ThB4O8 (space group C2/c, No. 15) was studied in DFT-r2SCAN, where its isochoric specific heat at 298 K equals 0.418 J/(g K).

La2Rh2Au (space group P4/mbm, No. 127) was studied in DFT-r2SCAN, where its absorption of a small sphere in water (400 to 700 nm) equals 15 μm²/μm³ and its absorption of a small sphere in water (700 to 1350 nm) equals 4.4 μm²/μm³.

a cubic MgSe2(100)/cubic CaTe(100) junction was studied in r2SCAN+rVV10, where its work of separation equals 0.756 J/m², its shortest distance across equals 2.89 Å and its interface dipole equals 0.903 eV.

Within DFT-r2SCAN, SrCaP2 (space group P-62m) is found to have a bulk modulus of 52 GPa.

Within DFT-PBEsol, Ga5Al3P8 (space group Amm2, No. 38) (-3% uniaxial strain along [001], other dimensions held) is found to have an energy relative to the unstrained cell of 7.919 meV/atom and a uniaxial stress, positive in tension of -4.069 GPa.

NiPd2Pt2 (space group R-3m) was studied in DFT-HSE06, where its calculated band gap equals 0.00 eV.

CaCuP (space group P63/mmc, No. 194) was studied in DFT-r2SCAN, where its electrons per atom (filled shells, Cu 3d) equals 9.8, its band centre from the Fermi level (filled shells, Cu 3d) equals -3.91 eV, its electrons per atom (filled shells, P 3p) equals 4.7 and its band centre from the Fermi level (filled shells, P 3p) equals -3.80 eV.

Tl2ReCl5F (space group I4mm, No. 107) was studied in r2SCAN+rVV10, where its field gradient Vzz (Tl) equals 3.97 ×10²¹ V/m², its field gradient's asymmetry (Tl) equals 0.07, its field gradient Vzz (Re) equals -11.0 ×10²¹ V/m², its field gradient's asymmetry (Re) equals 0.01, its quadrupole coupling size (Re) equals 516 MHz and its highest NQR line (Re) equals 155 MHz.